Calculated properties

zinc-blende AlAs (F-43m) by PBE+D3(BJ) → conventional cell volume (Z = 4) 182.3 Å³
Mo1 Ta6 W2 (C2/m) by r2SCAN meta-GGA → unit cell volume (Z = 2) 309.4 Å³
In31 Mo1 S8 Se40 (P1) by r²SCAN+rVV10 → volume of the unit cell (80 atoms) 2004 Å³
Au2 C6 Si2 Ti9 (R-3m) by r2SCAN meta-GGA → unit-cell volume (hexagonal axes, Z = 3) 714.2 Å³, volume per atom 12.53 Å³
Ca1 Na1 P1 (P-62m) by r²SCANh → unit cell volume (Z = 3) 203.6 Å³
As1 Lu3 S1 Se1 (Imm2) by r2SCAN meta-GGA → unit cell volume (12 atoms) 257.0 Å³
SrSiN2 (Pna21) by r2SCAN meta-GGA → conventional cell volume 217.1 Å³, number of formula units Z 4, volume per atom 13.57 Å³
LiNbO3 (C2/m) by DFT (PBEsol) → unit cell volume (Z = 4) 237.9 Å³
GaAlSbBi (P3m1) by PW91 → cell volume V 128.1 Å³, number of atoms in the cell 4
rhombohedral Ba₂BiTaO₆ by PET-OMat-S (machine-learned potential) → cell volume (hexagonal axes, 30 atoms) 487.0 Å³, volume per atom 16.23 Å³
Ni1 Pd2 Te2 (Ibam) by r2SCAN meta-GGA → unit cell volume 373.6 Å³, number of formula units Z 4
Cd5 O1 S4 (I-4m2) by MACE-MPA-0 (machine-learned potential) → volume of the conventional unit cell (20 atoms) 480.6 Å³
Al1 Co1 Hf1 (P-62m) by r²SCAN+rVV10 → unit cell volume 135.4 Å³, number of atoms in the cell 9
Ag1 I4 Li3 (Pmm2) by MACE-MPA-0 (machine-learned potential) → cell volume 276.8 Å³, number of formula units Z 1
Cd3 O5 Zn2 (R-3m) by MACE-MPA-0 (machine-learned potential) → cell volume V (hexagonal axes) 364.9 Å³, number of formula units Z 3, volume per atom 12.16 Å³
Ca1 Fe1 Ni1 P2 (I-4m2) by r2SCAN meta-GGA → unit cell volume (10 atoms) 148.2 Å³, volume per atom 14.82 Å³